Calculated properties

r2SCAN run on Ba-Pd-Ga-Sn compound Ba2Pd4GaSn in #164 finished: permittivity at 633 nm (ε1) = -1.7, permittivity at 633 nm (ε2) = 7.4
r2SCAN run on TiSbS2 in #166 finished: permittivity at 633 nm (ε1) = -5.5, permittivity at 633 nm (ε2) = 11
r2SCAN run on LaY2Sc2 in P4/mbm finished: permittivity at 633 nm (ε1) = -4.2, permittivity at 633 nm (ε2) = 22
r2SCAN run on Sc-Mn-Ga compound Sc3MnGa2 in #65 finished: permittivity at 633 nm (ε1) = 3.3, permittivity at 633 nm (ε2) = 18
r2SCAN run on Mg-Rh-Ir-Zn compound Mg2RhIr2Zn5 in #127 finished: permittivity at 633 nm (ε1) = 1.7, permittivity at 633 nm (ε2) = 14
r2SCAN run on Ca-Cu-Sn compound CaCuSn2 in #11 finished: permittivity at 633 nm (ε1) = 2.6, permittivity at 633 nm (ε2) = 18
r2SCAN run on CaTa2Al4 in I4/mmm finished: permittivity at 633 nm (ε1) = 2.5, permittivity at 633 nm (ε2) = 16
r2SCAN run on Co-Ni-Zn compound CoNi2Zn in #47 finished: permittivity at 633 nm (ε1) = -13, permittivity at 633 nm (ε2) = 19
r2SCAN run on Sc-Cu-Ga compound Sc2CuGa in #225 finished: permittivity at 633 nm (ε1) = 1.8, permittivity at 633 nm (ε2) = 15
r2SCAN run on Zr-Ir-Zn compound Zr5IrZn4 in #123 finished: permittivity at 633 nm (ε1) = 1.8, permittivity at 633 nm (ε2) = 27
r2SCAN run on Ba2Sr3Ge3Si4 in #189 finished: permittivity at 633 nm (ε1) = 10, permittivity at 633 nm (ε2) = 8.0
r2SCAN run on BaIr2BP in I4mm finished: permittivity at 633 nm (ε1) = 3.3, permittivity at 633 nm (ε2) = 13
r2SCAN run on hafnium rhodium germanide HfRh3Ge2 in #194 finished: permittivity at 633 nm (ε1) = 3.5, permittivity at 633 nm (ε2) = 17
r2SCAN run on scandium nickel arsenide ScNi5As in #123 finished: permittivity at 633 nm (ε1) = -9.3, permittivity at 633 nm (ε2) = 27
r2SCAN run on AgMg5Se6 in C2/m finished: permittivity at 633 nm (ε1) = 3.6, permittivity at 633 nm (ε2) = 0.91
r2SCAN run on Ca-Pd-Au compound Ca2Pd2Au in #71 finished: permittivity at 633 nm (ε1) = -3.9, permittivity at 633 nm (ε2) = 11
r2SCAN run on Pd-Cu-Al compound Pd2Cu5Al in #55 finished: permittivity at 633 nm (ε1) = -11, permittivity at 633 nm (ε2) = 12
r2SCAN run on strontium magnesium palladium germanide Sr2MgPd3Ge4 in #115 finished: permittivity at 633 nm (ε1) = -9.5, permittivity at 633 nm (ε2) = 10
r2SCAN run on Hf2AsPS2 in Imm2 finished: permittivity at 633 nm (ε1) = 16, permittivity at 633 nm (ε2) = 6.7
r2SCAN run on Nb14InSn in Cmmm finished: permittivity at 633 nm (ε1) = -8.8, permittivity at 633 nm (ε2) = 26
r2SCAN run on La-Au-Sn compound La2Au6Sn in #164 finished: permittivity at 633 nm (ε1) = -6.4, permittivity at 633 nm (ε2) = 18
r2SCAN run on Ta-Ag-Al compound TaAgAl in #11 finished: permittivity at 633 nm (ε1) = 8.0, permittivity at 633 nm (ε2) = 23
r2SCAN run on Sc-Hf-Rh-Zn compound Sc2HfRh4Zn in #166 finished: permittivity at 633 nm (ε1) = -2.7, permittivity at 633 nm (ε2) = 13
r2SCAN run on La-Ni-Ga compound La5NiGa2 in #55 finished: permittivity at 633 nm (ε1) = -4.3, permittivity at 633 nm (ε2) = 21